DFT results

Within r²SCAN, Sr3Au4Sn2 [C2/m, no. 12] is found to have a permittivity at 633 nm (ε1) of -2.3 and a permittivity at 633 nm (ε2) of 16.

Pt9GaAl2 [P4/mmm, no. 123] was studied in r²SCAN, where its permittivity at 633 nm (ε1) equals 15 and its permittivity at 633 nm (ε2) equals 41.

CaY2P [R-3m, no. 166] was studied in r²SCAN+rVV10, where its permittivity at 633 nm (ε1) equals -2.1 and its permittivity at 633 nm (ε2) equals 6.3.

Within r²SCAN, VW [Cmmm, no. 65] is found to have a permittivity at 633 nm (ε1) of -1.4 and a permittivity at 633 nm (ε2) of 25.